DFT results

crystal & space group & functional & result \\
\hline
NdCu2Al & P63/mmc & r2SCAN & unit cell volume 151.5 Å³; number of atoms in the cell 8; volume per atom 18.94 Å³ \\
TiW3Mn4 & P-4m2, tetragonal & r2SCAN & unit cell volume 117.9 Å³; number of atoms in the cell 8; volume per atom 14.74 Å³ \\
CaZn5 & P6/mmm, hexagonal & PBE & conventional cell volume (Z = 1) 106.7 Å³; volume per atom 17.78 Å³ \\
ScSi3 & Cmcm, orthorhombic & r2SCAN & unit cell volume 565.8 Å³; number of atoms in the cell 32 \\